DFT results

r²SCAN+rVV10 with HSE06 band edges run on film of Pd₄Se(001) on CaGeN₂(110) (remark: this method failed a lab check: a barrier's change between two metals on one substrate) finished: electron barrier = 2.62 eV, hole barrier = 1.39 eV